DFT results

| compound | symmetry | theory | remark | NH3 dissociation barrier starting from the gas-phase molecule at the r2SCAN level [eV] |
|---|---|---|---|---|
| Eu4MgC3P2(0 1 0) surface | Pnma | r²SCAN | on (010), with the saddle 0.48 eV below the gas | 0.00 |